Calculated properties

## Ga(010)/single-layer SnO
r2SCAN+rVV10 results
work of adhesion W_adh for rigid separation: 0.897 J/m2
interlayer distance: 2.42 Å
contact work function: 4.87 eV
shift of the vacuum level caused by the 2D overlayer: -1.03 eV